Computed values

PET-OMat-S (machine-learned potential) run on orthorhombic IrCoNiCu [No. 25] finished: conventional cell volume (4 atoms) = 48.12 Å³
DFT (PBEsol) run on monoclinic Ge3SeTe2 [No. 12] finished: conventional cell volume = 579.9 Å³, number of formula units Z = 4, volume per atom = 24.16 Å³
DFT (PBE) run on orthorhombic CsSrCu8 [No. 63] finished: unit cell volume = 810.0 Å³, number of atoms in the cell = 40
DFT (PBE) run on simple cubic Bi [No. 221] finished: volume of the conventional unit cell (1 atom) = 35.18 Å³, volume per atom = 35.18 Å³
PET-OMat-S (machine-learned potential) run on trigonal AuBiTe2 [No. 156] finished: unit cell volume = 151.4 Å³, number of formula units Z = 1, volume per atom = 37.86 Å³
r2SCAN meta-GGA run on monoclinic NiPd6Pt2 [No. 12] finished: conventional cell volume = 263.7 Å³, number of formula units Z = 2
DFT (PBEsol) run on HfTiPd4Al2 [P-6m2] finished: cell volume V = 128.4 Å³, number of formula units Z = 1
r2SCAN meta-GGA run on orthorhombic Cr3Au2Si6 [No. 71] finished: unit cell volume = 292.2 Å³, number of atoms in the cell = 22
MACE-MPA-0+D3(BJ) (machine-learned potential) run on orthorhombic WMoSSe3 [No. 26] finished: volume of the conventional unit cell = 239.8 Å³, number of formula units Z = 2, volume per atom = 19.98 Å³
r2SCAN+rVV10 run on rhombohedral KScS2 [No. 166] finished: unit cell volume (hexagonal axes, Z = 3) = 271.8 Å³
BLYP run on rhombohedral NaCoF6 [No. 148] finished: unit cell volume (hexagonal axes) = 332.2 Å³, number of formula units Z = 3, volume per atom = 13.84 Å³
DFT (PBE) run on orthorhombic InGaNAs [No. 25] finished: cell volume V = 77.80 Å³, number of formula units Z = 1, volume per atom = 19.45 Å³
r2SCAN+U run on rhombohedral Ca2LaFe3O8 [No. 166] finished: volume of the conventional unit cell (hexagonal axes, Z = 3) = 572.5 Å³
r2SCAN meta-GGA run on rhombohedral ScLiSSe [No. 160] finished: unit cell volume (hexagonal axes, 12 atoms) = 255.2 Å³, volume per atom = 21.26 Å³
r2SCAN meta-GGA run on orthorhombic Cd2HgS2Se [No. 44] finished: unit-cell volume = 320.4 Å³, number of atoms in the cell = 12, volume per atom = 26.70 Å³
PET-MAD-S 1.6 (machine-learned potential) run on trigonal ordered Sn0.5Si1.5GeC [No. 156] finished: volume of the unit cell (8 atoms) = 126.2 Å³
r2SCAN+D4 run on triclinic BiXeF9 [No. 2] finished: unit cell volume (11 atoms) = 172.0 Å³
PET-OMat-S (machine-learned potential) run on tetragonal VWMo2Si8 [No. 123] finished: unit cell volume = 161.0 Å³, number of atoms in the cell = 12, volume per atom = 13.42 Å³
DFT (PBEsol) run on trigonal GdZnAlGe2 [No. 156] finished: cell volume = 101.2 Å³, number of formula units Z = 1
r2SCANh run on cubic K3Sb finished: unit cell volume (16 atoms) = 601.4 Å³
r2SCAN+rVV10 run on alpha′-Ga2S3 [No. 9] finished: cell volume V = 428.6 Å³, number of atoms in the cell = 20
SevenNet-0+D3(BJ) (machine-learned potential) run on trigonal UBi2O6 [No. 164] finished: unit cell volume = 125.4 Å³, number of formula units Z = 1, volume per atom = 13.93 Å³
r2SCAN+rVV10 run on NiMnO3 [P21/m] finished: volume of the unit cell = 101.9 Å³, number of formula units Z = 2, volume per atom = 10.19 Å³
optB88-vdW run on monoclinic PNO2Cl6 [No. 12] finished: volume of the conventional unit cell (20 atoms) = 387.8 Å³, volume per atom = 19.39 Å³
MACE-MPA-0 (machine-learned potential) run on rhombohedral Pb5S4Se [No. 166] finished: unit cell volume (hexagonal axes) = 835.3 Å³, number of formula units Z = 3
r2SCAN+rVV10 run on orthorhombic MnTi2O4F3 [No. 47] finished: unit cell volume (Z = 1) = 119.3 Å³, volume per atom = 11.93 Å³
r2SCAN+D3(BJ)-ATM run on Ba8P4SO [C2/m] finished: unit cell volume = 964.7 Å³, number of atoms in the cell = 28
r2SCAN+rVV10 run on trigonal Nb3SI3Br3Cl [No. 156] finished: unit cell volume = 302.5 Å³, number of atoms in the cell = 11
MS-PBEl run on monoclinic BaMgN4 [No. 5] finished: unit-cell volume (12 atoms) = 190.1 Å³
BLYP run on tetragonal CaZnPtGe2 [No. 119] finished: cell volume V = 203.4 Å³, number of atoms in the cell = 10, volume per atom = 20.34 Å³
r2SCAN meta-GGA run on orthorhombic LiCaAl [No. 74] finished: volume of the conventional unit cell = 276.0 Å³, number of atoms in the cell = 12
r2SCAN+rVV10 run on Pb2AtBr3 [P3m1] finished: volume of the conventional unit cell (12 atoms) = 448.3 Å³